{"compound": "tetragonal ordered RhIn0.2Al0.8", "space_group": "P4/mmm", "method": "r²SCAN", "volume of the conventional unit cell [Å³]": 138.7, "number of atoms in the cell": 10}